a learned potential predicts that amorphous Ge35Si20S45 has a mass density ρm of 2.702 g/cm3, an atomic number density ρ0 of 35.794 atoms/nm³ and a mean coordination number ⟨r⟩ of 3.063.